First-principles data

Cu$_6$TaTe$_8$V (space group P$\bar{4}$m2) by r2SCAN+rVV10 => energy above hull 0.0 meV/atom, cohesive energy 3.92 eV/atom, density 6.70 g/cm³, formation energy with spin-orbit coupling -0.280 eV/atom
C$_{12}$H$_{10}$N$_2$PtS$_2$ (space group C2/c) by r2SCAN+rVV10 => energy above hull 212 meV/atom, cohesive energy 5.11 eV/atom, density 2.51 g/cm³, formation energy with spin-orbit coupling -0.002 eV/atom
Nd3CuSiS7 (space group No. 173) by DFT-r2SCAN (remark: 4f levels left out) => energy above hull 0.0 meV/atom, density 4.78 g/cm³; vs measured: density = 4.901 g/cm³ (hexagonal, calculated from X-ray cell)
BeCN$_2$ (space group I$\bar{4}$m2) by DFT-r2SCAN => energy above hull 57 meV/atom, cohesive energy 5.79 eV/atom, density 2.15 g/cm³